Computed values

compound, space group, case, method, result
Li4Cr3Ti3Sn2O16, Cm, -, r²SCAN+U, formation energy per atom -2.58 eV per atom
Na2SnGe2O6(OH)2, P-1, electrons, HSE06 + spin-orbit coupling, thermopower S with 1e+18 carriers/cm³ at 900 K -523 uV/K; thermopower S with 1e+19 carriers/cm³ at 900 K -326 uV/K; thermopower S with 1e+20 carriers/cm³ at 900 K -146 uV/K